Ca2Mn2P3H [Cmcm] by r2SCAN => cell volume V (Z = 4) 606.4 Å³
SnSiO4 [I41md] by rigid-ion Morse (force field) => cell volume V 245.0 Å³, number of formula units Z 4
Sr6MgH12Br2 [P-3] by r2SCAN => cell volume V 329.1 Å³, number of formula units Z 1, volume per atom 15.67 Å³
CoRh3Fe2Ga2 [Fmmm] by PBEsol => cell volume V (32 atoms) 408.3 Å³, volume per atom 12.76 Å³
AgInGeS4 [I-4] by r2SCAN => cell volume V 329.0 Å³, number of formula units Z 2, volume per atom 23.50 Å³
CaGaSnH [P3m1] by r2SCAN => cell volume V (4 atoms) 81.25 Å³
ScInS2 [P63/mmc] by PBEsol => cell volume V (8 atoms) 171.2 Å³, volume per atom 21.39 Å³
Li2Sb [P-62m] by PBE => cell volume V 177.6 Å³, number of formula units Z 3
Cr [Pm-3n] by PBEsol => cell volume V (8 atoms) 90.38 Å³
Sn2OF2 [P21/m] by r²SCAN+rVV10 => cell volume V (10 atoms) 174.6 Å³, volume per atom 17.46 Å³
CuAlSnSe4 [I-4] by r²SCAN+rVV10 => cell volume V 344.0 Å³, number of atoms in the cell 14
LiMnPd2 [P-6m2] by r2SCAN => cell volume V (4 atoms) 58.52 Å³
MgCd3S2Se2 [R3m] by r2SCAN => cell volume V (hexagonal axes, 24 atoms) 504.6 Å³
Hf2TaCN2 [I4mm] by vdW-DF-cx => cell volume V (Z = 2) 137.2 Å³, volume per atom 11.44 Å³
ε-TaN [P-62m] by PET-MAD-S 1.6 (machine-learned potential) => cell volume V (6 atoms) 68.71 Å³
Rb3TlIn4Se4 [Cm] by Hartree-Fock => cell volume V 881.1 Å³, number of formula units Z 2, volume per atom 36.71 Å³
In2GaAlS6 [P-6m2] by PBE => cell volume V 215.9 Å³, number of formula units Z 1
Si5Ge4Sn [Imm2] by r2SCAN => cell volume V (20 atoms) 448.5 Å³, volume per atom 22.42 Å³
monoclinic SiAs [C2/m] by PET-OMat-S+D3(BJ) (machine-learned potential) => cell volume V (24 atoms) 528.6 Å³, volume per atom 22.02 Å³
La4O3S3 [P2/m] by MACE-MPA-0 (machine-learned potential) => cell volume V 218.4 Å³, number of atoms in the cell 10
V3W [Cmmm] by r2SCAN => cell volume V (Z = 2) 111.6 Å³, volume per atom 13.95 Å³
ScTa2O5N [P21/c] by HSE06 => cell volume V 386.3 Å³, number of formula units Z 4, volume per atom 10.73 Å³
AlBr2I [C2/m] by HSE06+D3 => cell volume V 493.9 Å³, number of atoms in the cell 16
Li2PbIn [Fm-3m] by PBEsol => cell volume V 321.9 Å³, number of formula units Z 4
Ca3SiO5 [P63mc] by r2SCAN => cell volume V (Z = 2) 244.8 Å³
KDyTe2 [R-3m] by r2SCAN => cell volume V (hexagonal axes, Z = 3) 430.9 Å³
MgCr2S4 [Fd-3m] by r2SCAN => cell volume V 1054 Å³, number of formula units Z 8
HfZr3C4 [P4/mmm] by PBEsol => cell volume V (8 atoms) 100.8 Å³
Tl4SnTe3 [I4/mcm] by r²SCAN+rVV10 => cell volume V (Z = 4) 1020 Å³, volume per atom 31.89 Å³
CaLu2HfSe6 [Cmcm] by r2SCAN => cell volume V (40 atoms) 1129 Å³
AgTaO3 [R-3c] by r2SCAN => cell volume V (hexagonal axes) 363.6 Å³, number of atoms in the cell 30
GaAl3P2As2 [Pmm2] by PET-OMat-S (machine-learned potential) => cell volume V (8 atoms) 177.5 Å³